{"formula": "MgCaP2Se6", "sg": "R3", "case": "ultrathin sheet, 2 layers thick", "xc": "vdW-DF-cx", "electron effective mass [m₀]": 0.49}
{"formula": "TiDy2O5", "sg": "Pnma", "xc": "r2SCAN meta-GGA", "electron effective mass [m₀]": 2.50}
{"formula": "ordered Mg0.5Zn0.5O", "sg": "P4/nmm", "xc": "r2SCAN, without spin-orbit coupling, over all directions", "electron effective mass [m₀]": 0.31}
{"formula": "ordered GaP0.25As0.5Sb0.25", "sg": "I-4", "xc": "TASK", "electron effective mass [m₀]": 0.09}
{"formula": "ordered Mg0.25Zn0.75Se0.25Te0.75", "sg": "P3m1", "xc": "DFT (PBEsol)", "electron effective mass [m₀]": 0.11}
{"formula": "Ga2TeS2", "sg": "Cc", "xc": "r2SCAN meta-GGA", "electron effective mass [m₀]": 0.24}
{"formula": "POI3", "sg": "Pmn2_1", "xc": "MVS", "remark": "doubtful", "electron effective mass [m₀]": 3.22}
{"formula": "K4(H2P2O7)2·H2O", "sg": "C2/c", "xc": "r2SCAN meta-GGA", "electron effective mass [m₀]": 0.54}
{"formula": "VMgCa2O4", "sg": "Cmmm", "xc": "DFT (PBEsol)", "remark": "not the ground state; doubtful", "electron effective mass [m₀]": 0.89}
{"formula": "AgCs3F6", "sg": "I4/mmm", "xc": "r2SCAN meta-GGA", "electron effective mass [m₀]": 1.00}
{"formula": "C15H14BrN2O3V", "sg": "Pc", "xc": "r2SCAN+rVV10", "electron effective mass [m₀]": 31.00}
{"formula": "Zn2Cd2CaS5", "sg": "R3m", "xc": "optB88-vdW", "electron effective mass [m₀]": 0.16}
{"formula": "double perovskite CrSr2SbO6", "sg": "I4/m", "xc": "r2SCAN+U", "electron effective mass [m₀]": 0.77}
{"formula": "V2Te3", "sg": "C2/m", "xc": "r2SCAN+rVV10", "electron effective mass [m₀]": 4.20}
{"formula": "V3O5F", "sg": "Pc", "xc": "r2SCAN+U", "electron effective mass [m₀]": 4.00}
{"formula": "YCsP2O7", "sg": "P2_1/c", "xc": "r2SCAN meta-GGA", "electron effective mass [m₀]": 0.52}
{"formula": "C12H18Cl2N2O2", "sg": "P-1", "xc": "r2SCAN+rVV10", "electron effective mass [m₀]": 3.70}
{"formula": "Sr3BaO3", "sg": "Imm2", "case": "(001)-plane biaxial strain: +1%", "xc": "PBEsol+D3(BJ)", "remark": "doubtful: the gap is so narrow that the bands may be inverted", "electron effective mass [m₀]": 0.24}
{"formula": "GaLaBa2Se5", "sg": "Cmc2_1", "xc": "r2SCAN+rVV10", "electron effective mass [m₀]": 0.29}
{"formula": "VBaO3", "sg": "Cm", "xc": "r2SCAN+U", "electron effective mass [m₀]": 1.40}
{"formula": "COSe", "sg": "R3m", "case": "biaxially strained by +4.5% in the (10-10) plane, cell otherwise fixed", "xc": "TASK", "remark": "doubtful", "electron effective mass [m₀]": 3.87}
{"formula": "C3H10Cl2N2O4", "sg": "P-1", "xc": "DFT-LDA", "electron effective mass [m₀]": 1.53}
{"formula": "α-As2Te3", "sg": "C2/m", "xc": "r2SCAN+rVV10", "electron effective mass [m₀]": 0.19, "experiment": "electron mass 0.36 m_e (300 K)"}
{"formula": "Sr6HfO8", "sg": "Fm-3m", "xc": "OFR2", "electron effective mass [m₀]": 0.48}